{"compound": "CuZr₂N₃", "space_group": "Pnma", "method": "r²SCAN", "unit cell volume [Å³]": 317.8, "number of formula units Z": 4, "volume per atom [Å³]": 13.24}
{"compound": "HoB₂", "space_group": "P6/mmm", "method": "revPBE", "unit-cell volume (Z = 1) [Å³]": 36.27}
{"compound": "Mn2CrO4", "space_group": "Fd-3m", "method": "r²SCAN", "unit cell volume [Å³]": 613.8, "number of formula units Z": 8, "volume per atom [Å³]": 10.96}
{"compound": "thiospinel CuCr₄FeS₈", "method": "MACE-MPA-0 (machine-learned potential)", "unit cell volume (56 atoms) [Å³]": 975.2}
{"compound": "Gd₂NiSi₂", "space_group": "Amm2", "method": "r²SCAN", "unit cell volume (Z = 4) [Å³]": 402.6}
{"compound": "BeAl2S4", "space_group": "Pmn21", "method": "r²SCAN", "volume of the conventional unit cell (14 atoms) [Å³]": 272.2, "volume per atom [Å³]": 19.44}
{"compound": "OsSb2", "space_group": "Pnnm", "method": "SCAN", "unit-cell volume (6 atoms) [Å³]": 128.0, "volume per atom [Å³]": 21.33}
{"compound": "LuB₂C₂", "space_group": "I4/mcm", "method": "LAK", "volume of the unit cell [Å³]": 197.1, "number of atoms in the cell": 20}
{"compound": "ordered Mg₀.₅Cd₀.₂₅Zn₀.₂₅Se", "space_group": "Pm", "method": "r²SCAN", "unit cell volume [Å³]": 208.0, "number of atoms in the cell": 8}
{"compound": "CaSmNiFeO6", "space_group": "R3", "method": "r2SCAN+U", "cell volume V (hexagonal axes, Z = 3) [Å³]": 323.4}
{"compound": "WNi6Sn", "space_group": "P-3m1", "method": "r²SCAN", "volume of the conventional unit cell [Å³]": 192.8, "number of formula units Z": 2}
{"compound": "ScZr₂Zn₃", "space_group": "P4/mmm", "method": "HSE12s", "unit-cell volume [Å³]": 112.3, "number of atoms in the cell": 6}
{"compound": "AgCu2Sn", "space_group": "R-3m", "method": "GGA-PBEsol", "unit-cell volume (hexagonal axes, Z = 6) [Å³]": 371.1}
{"compound": "ScAlN₂", "space_group": "R3̄m", "method": "GGA-PBE", "cell volume V (hexagonal axes) [Å³]": 241.0, "number of formula units Z": 6, "volume per atom [Å³]": 10.04}
{"compound": "MgTiAuAg", "space_group": "F4̄3m", "method": "r²SCAN", "unit cell volume [Å³]": 274.3, "number of atoms in the cell": 16}
{"compound": "wurtzite AgBr", "method": "r²SCAN", "unit cell volume (Z = 2) [Å³]": 122.5}
{"compound": "MoN₂H₂", "space_group": "R3m", "method": "vdW-DF3-opt2", "volume of the unit cell (hexagonal axes, 15 atoms) [Å³]": 120.0}
{"compound": "AgZnGa", "space_group": "P3m1", "method": "GGA-PBEsol", "unit-cell volume (Z = 1) [Å³]": 47.74}
{"compound": "CoPt₃Cu₈Al₂", "space_group": "Pm", "method": "EAM (force field)", "unit cell volume (14 atoms) [Å³]": 183.8}
{"compound": "Y₄SiPTeSe", "space_group": "P2/m", "method": "TM", "volume of the unit cell (8 atoms) [Å³]": 198.6, "volume per atom [Å³]": 24.82}
{"compound": "MnFe₃Ni", "space_group": "R3m", "method": "GGA-PBEsol", "remark": "doubtful", "conventional cell volume (hexagonal axes) [Å³]": 152.6, "number of atoms in the cell": 15, "volume per atom [Å³]": 10.18}
{"compound": "ReB2-type RuB₂", "method": "HSE", "unit-cell volume (6 atoms) [Å³]": 52.43}
{"compound": "Mo₆RhNi", "space_group": "Pm3̄", "method": "MACE-MPA-0 (machine-learned potential)", "unit cell volume (Z = 1) [Å³]": 119.9, "volume per atom [Å³]": 14.98}
{"compound": "macedonite (PbTiO₃)", "method": "LDA+U", "remark": "doubtful: it relaxed to a cell whose proportions differ from the given one's by over 8%", "unit-cell volume [Å³]": 60.03, "number of formula units Z": 1}
{"compound": "W₂MoSi₆", "space_group": "C2/m", "method": "MACE-MPA-0 (machine-learned potential)", "volume of the unit cell [Å³]": 243.4, "number of atoms in the cell": 18}
{"compound": "NpAsTe", "space_group": "P4/nmm", "method": "DFT-LDA", "unit cell volume (6 atoms) [Å³]": 139.3}
{"compound": "wurtzite-stannite Cu₂HgSiS₄", "method": "PET-OMat-S (machine-learned potential)", "unit cell volume (16 atoms) [Å³]": 314.8, "volume per atom [Å³]": 19.67}
{"compound": "Mo₃Zn", "space_group": "Pm3̄n", "method": "HSE", "unit-cell volume (8 atoms) [Å³]": 118.7, "volume per atom [Å³]": 14.83}
{"compound": "SrCuP", "space_group": "P6₃/mmc", "method": "r2SCAN+rVV10", "unit-cell volume [Å³]": 122.6, "number of atoms in the cell": 6}
{"compound": "HfZrSn3S5Se5", "space_group": "P3m1", "method": "PBE+D3(BJ)", "unit cell volume (15 atoms) [Å³]": 354.6}
{"compound": "Li₂Pt", "space_group": "P6/mmm", "method": "HSE", "unit cell volume (3 atoms) [Å³]": 40.20}
{"compound": "Nb₂PtSi₂", "space_group": "Immm", "method": "SCAN", "unit-cell volume [Å³]": 151.4, "number of atoms in the cell": 10}